compound & symmetry & case & method & remark & result \\
\hline
monoclinic copper germanium sulfide & - & Ge-on-Cu antisite defect, lattice site 4a (0.0 0.25 0.5), growth environment most favourable for its incorporation & r2SCAN with HSE06 band edges & further charges may be stable & E_form at the VBM (q = +2) 1.05 eV; E_form at the VBM (q = +1) 1.16 eV; E_form at the VBM (q = 0) 2.34 eV \\
hexagonal LaAl3Si2 & P6/mmm, no. 191 & - & r²SCAN & - & g(EF) 0.47 per eV per atom \\
tetragonal Sr2Pt4GaSn3 & P-4m2, no. 115 & - & r²SCAN & - & calculated band-gap energy 0.00 eV \\
trigonal SrRuIrO6 & P312, no. 149 & - & r²SCAN & - & vibrational free energy at 50 K 66 meV per atom; vibrational free energy at 100 K 64 meV per atom; vibrational free energy at 200 K 54 meV per atom; vibrational free energy at 298 K 36 meV per atom; vibrational free energy at 600 K -53 meV per atom; vibrational free energy at 1000 K -227 meV per atom \\
monoclinic Mg2MnNbN4 & P2/m, no. 10 & - & r²SCAN & - & magnetization M 0.46 μB/atom \\
La3ZrN4 & Cmmm & - & r²SCAN & - & volume 16.5 Å3/atom \\
tetragonal Ni4RhGa5 & P4/mmm, no. 123 & - & r²SCAN & - & mean imaginary part of the interband dielectric function from 800 to 2500 nm 18 \\
orthorhombic Cd2GeP4 & Pnma, no. 62 & - & r2SCAN with HSE06 band edges & - & Fermi-level limit for hole doping measured upward from the top of the valence band -0.37 eV; n-type doping limit below the CBM 0.14 eV \\
monoclinic Nb2AsP & Cm, no. 8 & - & r²SCAN & - & density of states within about 0.4 eV of the Fermi energy 0.249 states/eV per atom \\
monoclinic Sc6SiTe3S2 & C2/m, no. 12 & - & r²SCAN & - & avg. Bader vol. (Sc) 11.8 Å³; avg. Bader vol. (Si) 30.7 Å³; avg. Bader vol. (Te) 36.1 Å³; avg. Bader vol. (S) 26.6 Å³ \\
monoclinic BeB2C4 & Cm, no. 8 & - & HSE06 & - & calculated band-gap energy 0.40 eV \\
amorphous Zn–Ga–In–Sn–O (11.3 at.% Zn, 10.9 at.% Ga, 9.3 at.% In, 8.9 at.% Sn and 59.5 at.% O) & - & - & r2SCAN+rVV10 & a learned potential made the glass; this method failed its lab check; its conductivities tend to be low & Allen–Feldman thermal conductivity κAF at T = 100 K 0.448 W/m-K; Allen–Feldman thermal conductivity κAF at T = 150 K 0.588 W/m-K; Allen–Feldman thermal conductivity κAF at T = 200 K 0.682 W/m-K; Allen–Feldman thermal conductivity κAF at T = 250 K 0.747 W/m-K; Allen–Feldman thermal conductivity κAF at T = 400 K 0.848 W/m-K; Allen–Feldman thermal conductivity κAF at T = 500 K 0.878 W/m-K \\
monoclinic MgGa2TeS6 & C2/c, no. 15 & - & r²SCAN & - & C46 5.0 GPa \\
CaLu2O4 & Pnma & La on Ca's site & r2SCAN with HSE06 band edges & further charges may be stable & number of unpaired electrons in the +1 charge state 0.00; number of unpaired electrons in the 0 charge state 1 \\
orthorhombic SrYAgS3 & Pnma, no. 62 & - & r²SCAN & - & Ag–S nearest-neighbor distance 2.48 Å; Y–S nearest-neighbor distance 2.77 Å; Sr–S nearest-neighbor distance 2.98 Å \\
monoclinic CuCo11O16 & P2/m, no. 10 & - & r2SCAN+U & One compound that might be among its lowest competing phases, Cu5Co19O32 (structure by analogy, space group R3m, with 56 atoms in its primitive cell), went uncalculated, so the energy above the hull may be too low & hull distance 5 meV per atom \\
rhombohedral tricalcium silicate & R3m, no. 160 & Li atom occupying a Ca lattice site, Wyckoff site 9b, x = 0.18, y = 0.82, z = 0.55, growth conditions minimizing the defect formation energy & r2SCAN with HSE06 band edges & further charges may be stable; The perfect crystal gains by a distortion that a defect or a carrier set off in another calculation, so it is probably unstable at 0 K, and these numbers are for the undistorted form & E_form at the VBM (q = +1) 1.73 eV; E_form at the VBM (q = 0) 0.91 eV; E_form at the VBM (q = -1) 2.34 eV \\
cubic YScAgZn & F-43m, no. 216 & - & r²SCAN & - & Zn 3d PDOS per atom integrated over occupied states 9.9; DOS-weighted average of E − EF over occupied Zn 3d states -7.19 eV \\
HfxTi1−xS3 (x = 0.233) & P2_1/m, no. 11 & random mixed crystal & r2SCAN+rVV10 & - & volume 19.1 Å3/atom \\
rhombohedral CoTiF6 & R-3, no. 148 & - & r2SCAN+U & - & ΔE to next VB (same spin) 0.00 eV \\
monoclinic In3AsP2 & Cc, no. 9 & N atom occupying a P lattice site, lattice site 4a (0.38 0.42 0.13), growth environment most favourable for its incorporation & r2SCAN+rVV10 with HSE06 band edges & - & E_form at the VBM (q = 0) 1.47 eV; E_form at the VBM (q = -1) 3.24 eV \\
monoclinic tantalum oxytribromide & C2/m, no. 12 & - & r2SCAN+rVV10 & - & vibrational free energy at 50 K 34 meV per atom; vibrational free energy at 100 K 28 meV per atom; vibrational free energy at 200 K 5 meV per atom; vibrational free energy at 298 K -29 meV per atom; vibrational free energy at 600 K -174 meV per atom; vibrational free energy at 1000 K -424 meV per atom \\
Sr6ZrO8 & Fm-3m & - & PBEsol & without LO-TO splitting & highest Γ-point phonon frequency 562 cm⁻¹ \\
trigonal Nb3TeCl7 & P-3m1, no. 164 & - & HSE06+SOC & The electrons are so heavy that they may hop rather than move in bands, which the calculation assumes & Seebeck coefficient Sa of the undoped material at 900 K -390 μV/K \\